formula, symmetry, theory, reflectance (450 nm) [%], reflectance (550 nm) [%], reflectance (633 nm) [%], reflectance (650 nm) [%]
La2RuRh3Si4, "P-4m2, no. 115", DFT (r2SCAN), 42, 43, 46, 48
Ca2MgPt3Si4, "P-4m2, no. 115", DFT (r2SCAN), 40, 55, 62, 64
Ba4BiSn3O12, "Im-3m, no. 229", DFT (r2SCAN), 17, 13, 15, 15
TaPt8Ga2, "C2/m, no. 12", DFT (r2SCAN), 57, 55, 55, 55
ordered Mg0.5Zn0.5Ag, "I-4m2, no. 119", DFT (r2SCAN), 77, 70, 76, 77
VMnIr6, "P4/mmm, no. 123", DFT (r2SCAN), 68, 68, 67, 67
Tl, "Fm-3m, no. 225", DFT (r2SCAN), 78, 73, 78, 79
Mn2CoNi, "P4/mmm, no. 123", DFT (r2SCAN), 48, 46, 48, 49
Sc2NiAg, "Fm-3m, no. 225", DFT (r2SCAN), 39, 44, 38, 37
Ba2ZnSn7, "P-4m2, no. 115", DFT (r2SCAN), 64, 61, 63, 63
LaGeSi, "I-4m2, no. 119", DFT (r2SCAN), 49, 55, 62, 62
PdAg2Au, F-43m, DFT (r2SCAN), 53, 53, 60, 62
Y3Ir2In3, P-62m, DFT (r2SCAN), 49, 56, 59, 60
Ho4Sb3, "I-43d, no. 220", r2SCAN+rVV10, 38, 34, 41, 40
MoMn2GeN, "P4/mmm, no. 123", DFT (r2SCAN), 52, 55, 53, 53
La3Ni2In7, "Cmmm, no. 65", DFT (r2SCAN), 51, 53, 53, 53